DFT results

When RbPd2O3 (space group R-3m) is calculated with r2SCAN meta-GGA, the n(Rb 4p) per atom summed over filled states is 5.9, the occupied Rb 4p band centre relative to the VBM is -11.29 eV, the n(Pd 4d) per atom summed over filled states is 8.4, the occupied Pd 4d band centre relative to the VBM is -3.07 eV, the n(O 2p) per atom summed over filled states is 4.9 and the occupied O 2p band centre relative to the VBM is -4.49 eV.
We ran r2SCAN meta-GGA on YRhBi (space group F-43m) and found that its n(Bi 6p) per atom summed over filled states is 3.5 and its mean energy of the filled bismuth 6p states measured from the Fermi level is -2.66 eV.
When NiCoV4O12 (space group P1) is calculated with r2SCAN+U, the n(Ni 3d) per atom summed over filled states is 8.1, the occupied Ni 3d band centre relative to the VBM is -2.79 eV, the n(Co 3d) per atom summed over filled states is 7.1, the occupied Co 3d band centre relative to the VBM is -2.45 eV, the n(V 3d) per atom summed over filled states is 2.9 and the occupied V 3d band centre relative to the VBM is -3.93 eV.
We ran r2SCAN+U on BaLa3Cr3TiO12 (space group P2/c) and found that its n(Cr 3d) per atom summed over filled states is 4.1, its occupied Cr 3d band centre relative to the VBM is -2.31 eV, its n(Ti 3d) per atom summed over filled states is 1.9, its occupied Ti 3d band centre relative to the VBM is -4.22 eV, its n(O 2p) per atom summed over filled states is 5.0 and its occupied O 2p band centre relative to the VBM is -3.16 eV.
We ran r2SCAN+U+rVV10 on K3Fe2Cl9 (space group P-3m1) and found that its n(K 3p) per atom summed over filled states is 6.0, its occupied K 3p band centre relative to the VBM is -11.59 eV, its n(Fe 3d) per atom summed over filled states is 5.8, its occupied Fe 3d band centre relative to the VBM is -5.70 eV, its n(Cl 3p) per atom summed over filled states is 5.6 and its occupied Cl 3p band centre relative to the VBM is -1.58 eV.
When Cr3GeC2 (space group P63/mmc) is calculated with r2SCAN meta-GGA, the n(Cr 3d) per atom summed over filled states is 5.0, the mean energy of the filled chromium 3d states measured from the Fermi level is -2.74 eV, the n(Ge 4s) per atom summed over filled states is 1.5, the mean energy of the filled germanium 4s states measured from the Fermi level is -8.93 eV, the n(Ge 4p) per atom summed over filled states is 2.8 and the mean energy of the filled germanium 4p states measured from the Fermi level is -3.79 eV.
When K3Cr2Br9 (space group P63/m) is calculated with r2SCAN+U+rVV10, the n(K 3p) per atom summed over filled states is 6.0, the occupied K 3p band centre relative to the VBM is -12.24 eV, the n(Cr 3d) per atom summed over filled states is 4.6, the occupied Cr 3d band centre relative to the VBM is -2.09 eV, the n(Br 4p) per atom summed over filled states is 5.5 and the occupied Br 4p band centre relative to the VBM is -1.61 eV.
We ran r2SCAN meta-GGA on NaInW2O8 (space group P2/c) and found that its n(O 2p) per atom summed over filled states is 4.8 and its occupied O 2p band centre relative to the VBM is -2.17 eV.